Computed values

Calculations on Ta2Cu3 [P4/nmm] with DFT (LDA) yield a DOS within ~0.2 eV of EF of 0.723 states/eV per atom.